crystal	symmetry	method	remark	result
Mg$_{2}$Mn$_{5}$Se$_{2}$Te$_{5}$	R3m	DFT-PBEsol	not the ground state	unit cell volume (hexagonal axes) 1230 Å³; number of atoms in the cell 42; volume per atom 29.28 Å³
Sr2Ag	C2/m	DFT-r2SCAN	-	unit cell volume 479.0 Å³; number of atoms in the cell 12; volume per atom 39.92 Å³
SrMgAsI	R$\bar{3}$m	r²SCAN+rVV10	-	unit cell volume (hexagonal axes) 761.3 Å³; number of formula units Z 6
PdGe	P2$_{1}$3	DFT-HSE06	-	unit cell volume 125.0 Å³; number of formula units Z 4
Ga$_{3}$AlAsBi$_{3}$	Pmm2	PET-OMat-S (machine-learned potential)	-	unit cell volume (8 atoms) 247.0 Å³
Sc2TiRh5B2	P4/mbm	DFT-r2SCAN	-	unit cell volume (Z = 2) 267.6 Å³
Zr$_{2}$TiGeO$_{8}$	Pmmm	MACE-MPA-0 (machine-learned potential)	-	unit cell volume (12 atoms) 141.1 Å³
GaSn$_{2}$Bi	I$\bar{4}$2d	r²SCAN+rVV10	-	unit cell volume (Z = 4) 534.1 Å³